Simulation summary

ordered Cs1.5Rb0.5TlBr3 (#12) by r2SCAN+rVV10 => calculated band gap 3.94 eV
YScO3(100)/cubic ZnS(110) by r2SCAN+rVV10 with HSE06 band edges => valence band offset ΔEv (positive if lower in the substrate) -1.56 eV, conduction band offset ΔEc (positive if lower in the substrate) 1.34 eV
BiRuSbO6 (#163) by r2SCAN meta-GGA => effective mass of electrons 7.80 mₑ
ordered Mg0.5Zn0.5Se (#122), Tb_Zn by HSE06 hybrid DFT (remark: 4f levels left out) => (+/0) level relative to the valence band maximum 3.02 eV, (+/0) level's depth below the conduction band minimum 0.04 eV
Rh2(SO4)3 (#148), for T = 600 K by r2SCAN meta-GGA => cubic anharmonicity of the forces at classical thermal amplitudes as a percentage of the harmonic term 19
Cu2Mn3O8 (#5) by r2SCAN meta-GGA => average spin moment per Cu atom including induced moments 0.87 μB
Li5Sn2 (#166) by r2SCAN meta-GGA => Li root mean square displacement (1D RMSD) at 298 K 0.154 angstrom, Sn root mean square displacement (1D RMSD) at 298 K 0.114 angstrom
Sc2MnCuGe4 (Amm2) by PBEsol+SOC => mean density of states in a window of roughly ±0.2 eV centred on EF 0.541 states/eV per atom, largest atomic spin magnetic moment 1.187 μB, largest single-atom μ_orb (magnitude) 0.030 μB
Sc3O2F5 (Pnma), at 300 K by r2SCAN meta-GGA => cubic anharmonicity of the forces at classical thermal amplitudes as a percentage of the harmonic term 14, percentage contribution of four-phonon processes to the scattering of heat-carrying phonons 7, tunnelling contribution as a percentage of thermal conductivity 21
FeUO4 (#29) by r2SCAN+U => antiferromagnetic-to-paramagnetic transition temperature 20 K, mean-field ordering temperature 57 K, paramagnetic Curie temperature θp 41 K, width of the magnon spectrum 14 meV, maximum magnon velocity 1.0 km/s, minimum spin-wave velocity 0.18 km/s; vs expt.: FeUO4 (orthorhombic Pbcn): Néel temperature 55 K (upper transition, to non-collinear antiferromagnetic state)
Co2AlSi (#225), magnetic moments reversed on every other (001) plane by WC (remark: doubtful: it includes the strain energy of another functional's geometry) => E − E(FM start) 25.71 meV per Co atom
KTl2RhCl6 (#14) by r2SCAN+rVV10 => centroid of the occupied Rh 4d PDOS (E_VBM = 0) -2.28 eV, Cl 3p PDOS per atom integrated over occupied states 5.4, centroid of the occupied Cl 3p PDOS (E_VBM = 0) -2.67 eV